DFT results

Y4GaN5 (No. 71), on the lattice of Sc4GaN5 | DFT-r2SCAN | lowest zone-center optical phonon frequency (negative if imaginary): -193.2 cm⁻¹
InNiSn (No. 129) | DFT-PBEsol | lowest zone-center optical phonon frequency (negative if imaginary): 65.54 cm⁻¹ | phonon-induced electrical resistivity parallel to the basal plane at room temperature: 15.42 μΩ-cm | 300 K lattice-scattering resistivity along c: 17.79 μΩ-cm | λ_ep: 0.365 | mean free path of electrons at room temperature: 8.991 nm
Ni2Ag2SnSb (No. 99) | DFT-HSE06 | lowest zone-center optical phonon frequency (negative if imaginary): 62.92 cm⁻¹
Ni2Ag3 (R-3m) | DFT-r2SCAN | lowest zone-center optical phonon frequency (negative if imaginary): 50.00 cm⁻¹
V3Cr2 (No. 139) | SevenNet-l3i5 (machine-learned potential) | lowest zone-center optical phonon frequency (negative if imaginary): 131.6 cm⁻¹
SrLaPd2 (No. 123) | WC | lowest zone-center optical phonon frequency (negative if imaginary): 59.27 cm⁻¹
Ti5Pt3 (No. 115) | EAM (force field) | lowest zone-center optical phonon frequency (negative if imaginary): 60.21 cm⁻¹
CsAgS (No. 194) | PBEsol+D3(BJ) | lowest zone-center optical phonon frequency (negative if imaginary): 55.12 cm⁻¹
NbMoF6 (No. 225) | PET-OMat-S (machine-learned potential) | lowest zone-center optical phonon frequency (negative if imaginary): -36.19 cm⁻¹
Sc2VC2 (No. 15) | DFT-PBEsol | lowest zone-center optical phonon frequency (negative if imaginary): 143.6 cm⁻¹ | λ_ep: 0.259 | mean free path of electrons at room temperature: 5.614 nm
TiAu4 (No. 87) | PET-OMAD-S (machine-learned potential) | lowest zone-center optical phonon frequency (negative if imaginary): 70.76 cm⁻¹
Mg2Pb2SnS5 (No. 160), at 3 GPa | DFT-PBEsol | lowest zone-center optical phonon frequency (negative if imaginary): 41.56 cm⁻¹
RbVCl6 (No. 12) | PET-OMat-S (machine-learned potential) (remark: doubtful: it relaxed to a cell whose proportions differ from the given one's by over 8%) | lowest zone-center optical phonon frequency (negative if imaginary): 30.21 cm⁻¹
Co6Zn3Si2Ge (Cmmm) | DFT-r2SCAN | lowest zone-center optical phonon frequency (negative if imaginary): 130.8 cm⁻¹
La2Rh (No. 166), -0.8% biaxial strain in the (0001) plane | PET-MAD-S 1.6 (machine-learned potential) | lowest zone-center optical phonon frequency (negative if imaginary): 72.01 cm⁻¹
zinc orthostannate (Zn2SnO4) (No. 121) | DFT-r2SCAN | lowest zone-center optical phonon frequency (negative if imaginary): 126.4 cm⁻¹
LaRh2In2B (No. 123) | PET-OMat-S (machine-learned potential) | lowest zone-center optical phonon frequency (negative if imaginary): 70.54 cm⁻¹
Sr3AlO (No. 221) | SevenNet-l3i5 (machine-learned potential) | lowest zone-center optical phonon frequency (negative if imaginary): 67.72 cm⁻¹
TiPt2 (No. 71) | DFT-r2SCAN | lowest zone-center optical phonon frequency (negative if imaginary): 87.92 cm⁻¹
gold(I) cyanide (AuCN) (No. 183) | rVV10 | lowest zone-center optical phonon frequency (negative if imaginary): 222.3 cm⁻¹
lead sulfide (PbS) (No. 11), at 1.5 GPa | DFT-HSE06 | lowest zone-center optical phonon frequency (negative if imaginary): 33.77 cm⁻¹
Ta4Cr (No. 166) | DFT-PBEsol | lowest zone-center optical phonon frequency (negative if imaginary): 125.2 cm⁻¹
YGaGe2 (No. 123) | DFT (LDA) | lowest zone-center optical phonon frequency (negative if imaginary): 34.42 cm⁻¹
MgAg2GeSe4 (No. 82), +1.6% uniaxial strain along [100], other dimensions held | DFT-PBEsol | lowest zone-center optical phonon frequency (negative if imaginary): 22.76 cm⁻¹